{"formula": "tetragonal Ni3P(110)/tetragonal MgSb2O6(100)", "xc": "r2SCAN+rVV10 with HSE06 band edges", "remark": "this method failed a lab check: a barrier's change between two metals on one substrate", "φBn [eV]": 0.523, "φBp [eV]": 2.75}
{"formula": "hexagonal NbN(10-10)/cubic In2O3(110)", "xc": "r2SCAN+rVV10 with HSE06 band edges", "remark": "this method failed a lab check: a barrier's change between two metals on one substrate", "φBn [eV]": -0.339, "φBp [eV]": 2.94}
{"formula": "ScCu/ZnO(0001) stack", "xc": "r2SCAN with HSE06 band edges", "remark": "this method failed its lab check", "φBn [eV]": -0.05, "φBp [eV]": 2.54}
{"formula": "CuAu(101)/LaScO3(100) (orthorhombic perovskite structure)", "xc": "r2SCAN+rVV10 with HSE06 band edges", "φBn [eV]": 2.85}
{"formula": "Ce(001)/KMgF3(110) (cubic perovskite structure)", "xc": "r2SCAN+rVV10 with HSE06 band edges", "φBn [eV]": 2.03}
{"formula": "Pm-3m SrTl(110) on P-43m Cu3TaSe4(110)", "xc": "r2SCAN+rVV10 with HSE06 band edges", "remark": "this method failed a lab check: a barrier's change between two metals on one substrate", "φBn [eV]": 0.42, "φBp [eV]": 1.98}
{"formula": "tetragonal NbPd3(001)/tetragonal AlGaAs2(001) [zincblende (100)]", "xc": "r2SCAN+rVV10 with HSE06 band edges", "remark": "this method failed a lab check: a barrier's change between two metals on one substrate", "φBn [eV]": 1.23, "φBp [eV]": 0.52}
{"formula": "hexagonal TaS2(0001)/monoclinic SnNb2O6(100)", "xc": "r2SCAN+rVV10 with HSE06 band edges", "remark": "this method failed a lab check: a barrier's change between two metals on one substrate", "φBn [eV]": 2.32, "φBp [eV]": 0.17}
{"formula": "Pt(111)/TiO2-terminated BaTiO3(001) (cubic perovskite structure)", "xc": "r2SCAN+rVV10 with HSE06 band edges", "φBn [eV]": 0.62}
{"formula": "orthorhombic HfGe2(010)/monoclinic Sr2B2O5(001)", "xc": "r2SCAN+rVV10 with HSE06 band edges", "remark": "this method failed a lab check: a barrier's change between two metals on one substrate", "φBn [eV]": 1.14, "φBp [eV]": 5.03}
{"formula": "Na(110) on BaF2(111) (fluorite structure)", "xc": "r2SCAN+rVV10 with HSE06 band edges", "φBn [eV]": 1.62}
{"formula": "amorphous Ti0.6Nb0.4O2.2/InGaAs2 gate stack", "xc": "r2SCAN with hybrid band edges", "remark": "a learned potential made the glass; this method failed its lab check", "conduction-edge offset (Ti0.6Nb0.4O2.2 relative to InGaAs2) [eV]": 1.382, "valence-edge offset (barrier for holes) [eV]": 3.10}
{"formula": "hexagonal Nb4AlC3(0001)/cubic MnSe(100)", "xc": "r2SCAN+rVV10 with HSE06 band edges", "remark": "this method failed a lab check: a barrier's change between two metals on one substrate", "φBn [eV]": 0.66, "φBp [eV]": 1.54}
{"formula": "hexagonal SrPd5(10-10)/cubic RbBr(100)", "xc": "r2SCAN+rVV10 with HSE06 band edges", "remark": "this method failed a lab check: a barrier's change between two metals on one substrate", "φBn [eV]": 2.36, "φBp [eV]": 3.00}
{"formula": "TiNi3 on diamond(111)", "xc": "r2SCAN with HSE06 band edges", "remark": "this method failed its lab check", "φBn [eV]": 4.40, "φBp [eV]": 0.89}
{"formula": "ScPd on AlGaN2(0001)", "xc": "r2SCAN with HSE06 band edges", "remark": "this method failed its lab check", "φBn [eV]": 2.27, "φBp [eV]": 1.91}